niobium aluminum boride (Nb4AlB) (P4/mcc) by DFT-r2SCAN → energy above hull (E_hull) 57 meV per atom, energy of cohesion 6.33 eV per atom, D(EF) 0.55 per eV per atom, γ_bare 7.74 mJ/(mol K²), calculated density 7.29 g/cm^3
intermetallic Zr2Zn2Al (P4/mbm) by DFT-r2SCAN → energy above hull (E_hull) 41 meV per atom, energy of cohesion 3.99 eV per atom, D(EF) 0.56 per eV per atom, γ_bare 6.60 mJ/(mol K²), calculated density 6.24 g/cm^3
intermetallic Ho5Ir3 (P4/ncc) by DFT-r2SCAN (remark: 4f levels left out) → energy above hull (E_hull) 0.0 meV per atom, D(EF) 0.58 per eV per atom, γ_bare 10.88 mJ/(mol K²), calculated density 12.73 g/cm^3, E_form (SOC) -0.942 eV per atom
intermetallic ScHfIn2 (P4/mmm) by DFT-r2SCAN → energy above hull (E_hull) 1 meV per atom, energy of cohesion 4.20 eV per atom, D(EF) 0.52 per eV per atom, γ_bare 4.92 mJ/(mol K²), calculated density 8.65 g/cm^3, E_form (SOC) -0.409 eV per atom
lanthanum copper phosphide (LaCuP2) (Fmm2) by DFT-r2SCAN → energy above hull (E_hull) 11 meV per atom, energy of cohesion 4.67 eV per atom, D(EF) 0.20 per eV per atom, γ_bare 1.92 mJ/(mol K²), calculated density 5.73 g/cm^3
intermetallic Y2Ni2Sn (Cmmm) by DFT-r2SCAN → energy above hull (E_hull) 14 meV per atom, energy of cohesion 4.75 eV per atom, D(EF) 0.61 per eV per atom, γ_bare 7.20 mJ/(mol K²), calculated density 6.80 g/cm^3, E_form (SOC) -0.592 eV per atom
ScNiPdGa (F-43m) by DFT-r2SCAN → energy above hull (E_hull) 49 meV per atom, energy of cohesion 4.59 eV per atom, D(EF) 0.52 per eV per atom, γ_bare 4.92 mJ/(mol K²), calculated density 7.88 g/cm^3
intermetallic Ba4Pd2Zn (Cm) by DFT-r2SCAN → energy above hull (E_hull) 65 meV per atom, energy of cohesion 2.93 eV per atom, D(EF) 0.60 per eV per atom, γ_bare 9.80 mJ/(mol K²), calculated density 5.23 g/cm^3